DFT results

orthorhombic Bi3 Ca1 Mg1 [Pbcm] | r²SCAN+rVV10 | nearest neighbours (Mg–Bi): 2.98 Å | nearest neighbours (Bi–Bi): 3.14 Å | nearest neighbours (Ca–Bi): 3.24 Å
triclinic Br4 Cu1 I2 [P1] | r²SCAN+rVV10 | nearest neighbours (Cu–Br): 2.32 Å | nearest neighbours (I–Br): 2.55 Å
rhombohedral Br8 Cs1 Pu1 Zn2 [R-3] | r²SCAN+rVV10 | nearest neighbours (Zn–Br): 2.32 Å | nearest neighbours (Pu–Br): 2.88 Å | nearest neighbours (Cs–Br): 3.88 Å
monoclinic Cr1 P2 Rb1 S5 Se2 [C2] | r²SCAN+rVV10 | nearest neighbours (P–S): 2.02 Å | nearest neighbours (P–Se): 2.18 Å | nearest neighbours (Cr–S): 2.42 Å | nearest neighbours (Rb–S): 3.36 Å
monoclinic Cl1 Dy1 S1 [P2₁/c] | DFT (r2SCAN) | nearest neighbours (Dy–S): 2.72 Å | nearest neighbours (Dy–Cl): 2.79 Å
orthorhombic Nb1 Zn1 Zr6 [Fmmm] | DFT (r2SCAN) | nearest neighbours (Zr–Zr): 2.95 Å | nearest neighbours (Zr–Nb): 3.04 Å | nearest neighbours (Zr–Zn): 3.04 Å
orthorhombic Au3 Ca2 Ga1 [Pmm2] | DFT (r2SCAN) | nearest neighbours (Au–Ga): 2.53 Å | nearest neighbours (Au–Au): 2.77 Å | nearest neighbours (Ca–Au): 3.10 Å
trigonal Mn2 O9 Pu1 Sr3 [P-3m1] | r²SCAN+U | nearest neighbours (Mn–O): 1.88 Å | nearest neighbours (Pu–O): 2.15 Å | nearest neighbours (Sr–O): 2.62 Å
tetragonal ordered Cd₀.₂Zn₀.₈O [I-4m2] | DFT (r2SCAN) | nearest neighbours (Zn–O): 1.97 Å | nearest neighbours (Cd–O): 2.18 Å
trigonal Ag6 In1 Sr2 [P-3m1] | DFT (r2SCAN) | nearest neighbours (Ag–Ag): 2.82 Å | nearest neighbours (Ag–In): 2.87 Å | nearest neighbours (Sr–Ag): 3.30 Å
C4H4N2 [P21/c] | r²SCAN+rVV10 | nearest neighbours (C–H): 1.09 Å | nearest neighbours (C–N): 1.33 Å
monoclinic Al7 Ga2 W2 [C2/m] | DFT (r2SCAN) | nearest neighbours (Ga–Al): 2.58 Å | nearest neighbours (W–Al): 2.59 Å
monoclinic Cl2 Mn1 O2 Pb2 [C2/m] | r²SCAN+U+rVV10 | nearest neighbours (Mn–O): 2.02 Å | nearest neighbours (Pb–O): 2.31 Å | nearest neighbours (Mn–Cl): 2.65 Å
MnPt6Zn5 [Cmmm] | DFT (r2SCAN) | nearest neighbours (Pt–Zn): 2.65 Å | nearest neighbours (Mn–Pt): 2.69 Å
monoclinic Mo3 Nb1 V1 W1 [P2₁/m] | DFT (r2SCAN) | nearest neighbours (Mo–Mo): 2.65 Å | nearest neighbours (V–Mo): 2.67 Å | nearest neighbours (W–W): 2.70 Å | nearest neighbours (Nb–W): 2.74 Å
BaTiF6 [R-3] | DFT (r2SCAN) | nearest neighbours (Ti–F): 1.87 Å | nearest neighbours (Ba–F): 2.64 Å
orthorhombic Ce2 Cl2 N1 S1 [Pmc2₁] | r²SCAN+rVV10 | nearest neighbours (Ce–N): 2.21 Å | nearest neighbours (Ce–S): 2.82 Å | nearest neighbours (Ce–Cl): 2.85 Å
monoclinic C₁₀H₈F₆N₈O [Cc] | r²SCAN+rVV10 | nearest neighbours (H–N): 1.01 Å | nearest neighbours (C–H): 1.08 Å | nearest neighbours (C–O): 1.23 Å | nearest neighbours (C–N): 1.31 Å | nearest neighbours (C–F): 1.33 Å | nearest neighbours (N–N): 1.36 Å
triclinic C₂₀H₆F₁₀N₂O₂ [P-1] | r²SCAN+rVV10 | nearest neighbours (H–N): 1.02 Å | nearest neighbours (C–H): 1.08 Å | nearest neighbours (C–O): 1.23 Å | nearest neighbours (C–F): 1.32 Å | nearest neighbours (C–C): 1.38 Å
orthorhombic Cu2 Mn1 S3 [Fdd2] | DFT (r2SCAN) | nearest neighbours (Cu–S): 2.26 Å | nearest neighbours (Mn–S): 2.28 Å
monoclinic Bi1 F1 Mo1 O4 [P2₁/c] | DFT (r2SCAN) | nearest neighbours (Mo–O): 1.74 Å | nearest neighbours (Bi–F): 2.21 Å
MgRhAu [Cm] | DFT (r2SCAN) | nearest neighbours (Mg–Rh): 2.72 Å | nearest neighbours (Rh–Au): 2.74 Å | nearest neighbours (Mg–Au): 2.75 Å
Mo2C [P-3m1] | DFT (r2SCAN) | nearest neighbours (Mo–C): 2.11 Å
hexagonal Ir2 Y1 [P6₃/mmc] | DFT (r2SCAN) | nearest neighbours (Ir–Ir): 2.62 Å | nearest neighbours (Y–Ir): 3.10 Å
tetragonal Au2 Ca1 Y2 [P4/mbm] | DFT (r2SCAN) | nearest neighbours (Y–Au): 3.07 Å | nearest neighbours (Ca–Au): 3.18 Å
orthorhombic Ca2 Ir3 [Immm] | DFT (r2SCAN) | nearest neighbours (Ir–Ir): 2.44 Å | nearest neighbours (Ca–Ir): 3.04 Å
monoclinic Ag1 Al2 Ba2 [C2/c] | DFT (r2SCAN) | nearest neighbours (Ag–Al): 2.62 Å | nearest neighbours (Ba–Ag): 3.53 Å
monoclinic Ni(CH₃O₂N₂)₂·2H₂O [C2/c] | r²SCAN+U+rVV10 | nearest neighbours (O–H): 0.99 Å | nearest neighbours (N–H): 1.02 Å | nearest neighbours (C–O): 1.27 Å | nearest neighbours (Ni–O): 2.04 Å
CsKMnBr4 [P21/m] | r²SCAN+U+rVV10 | nearest neighbours (Mn–Br): 2.48 Å | nearest neighbours (K–Br): 3.30 Å | nearest neighbours (Cs–Br): 3.52 Å
Rb2SnBr4 [Cmmm] | r²SCAN+rVV10 | nearest neighbours (Sn–Br): 2.98 Å | nearest neighbours (Rb–Br): 3.39 Å
NaPtPaSe3 [Cmcm] | DFT (r2SCAN) | nearest neighbours (Pt–Se): 2.52 Å | nearest neighbours (Pa–Se): 2.85 Å | nearest neighbours (Na–Se): 3.10 Å
orthorhombic As1 Ga1 Rh4 [Pmc2₁] | DFT (r2SCAN) | nearest neighbours (Rh–As): 2.44 Å | nearest neighbours (Rh–Ga): 2.49 Å